Computed values

According to r2SCAN meta-GGA, zinc metavanadate (Pbcn) has a total magnetic moment per atom of 0.00 Bohr magnetons per atom.

According to r²SCAN+U+rVV10, CsCaMnCl6 (C2) has a total magnetic moment per atom of 0.44 Bohr magnetons per atom.

At the r2SCAN meta-GGA level, Ca2Sn3O8 (C2/m) shows a total magnetic moment per atom of 0.00 Bohr magnetons per atom.

According to r²SCAN+U, K2MnP2O7 (P21/c) has a total magnetic moment per atom of 0.00 Bohr magnetons per atom.

According to r2SCAN meta-GGA, RaCu3O4 (Cmmm) has a total magnetic moment per atom of 0.00 Bohr magnetons per atom.

At the DFT (PBEsol) level, Nb4Ti4Ru4Al3Ga (P-43m) shows a total magnetic moment per atom of 0.38 Bohr magnetons per atom.

At the r2SCAN meta-GGA level, Ni7PdPt4 (P-1) shows a total magnetic moment per atom of 0.64 Bohr magnetons per atom.

According to r²SCAN+rVV10, Tl3PuBr8 (C222) has a total magnetic moment per atom of 0.33 Bohr magnetons per atom.

At the HSE06 hybrid DFT level, a two-dimensional structure of NiTa2F12 (P-1) (layer number N = 1) shows a total magnetic moment per atom of 0.13 Bohr magnetons per atom.

At the optB88-vdW level, CaPtMnSi2 (I-4m2) shows a total magnetic moment per atom of 0.25 Bohr magnetons per atom.

At the r2SCAN meta-GGA level, Ti4RuBi2 (I4/mcm) shows a total magnetic moment per atom of 0.29 Bohr magnetons per atom.

At the r2SCAN meta-GGA level, ZrRuZn4 (F-43m) shows a total magnetic moment per atom of 0.00 Bohr magnetons per atom.

According to DFT (PBEsol), L12 Fe3Ga (+2% strain along the [110] axis, no transverse cell relaxation) has a total magnetic moment per atom of 1.75 Bohr magnetons per atom.

At the r²SCAN+rVV10 level, Zr4Al2S (C2/m) shows a total magnetic moment per atom of 0.00 Bohr magnetons per atom.

At the r²SCAN+rVV10 level, Rb4La3CeSe8 (R-3m) shows a total magnetic moment per atom of 0.06 Bohr magnetons per atom.

At the r²SCAN+rVV10 level, GeSe3 (P-1) shows a total magnetic moment per atom of 0.00 Bohr magnetons per atom.